Simulation summary

With DFT-r2SCAN, we obtain for Ti2Ta2Rh [I4/mmm] an energy above the ground-state hull of 53 meV/atom, an E_coh of 6.50 eV/atom, a N(EF) of 0.98 per eV per atom, a bare Sommerfeld coefficient of 11.50 mJ/(mol K²), a crystallographic density Dx of 11.37 g/cm^3 and an energy of formation including the spin-orbit interaction of -0.356 eV/atom.

Calculations on YAg [Cmcm] with DFT-r2SCAN yield an energy above the ground-state hull of 25 meV/atom, an E_coh of 3.79 eV/atom, a N(EF) of 0.88 per eV per atom, a bare Sommerfeld coefficient of 4.16 mJ/(mol K²) and a crystallographic density Dx of 6.63 g/cm^3.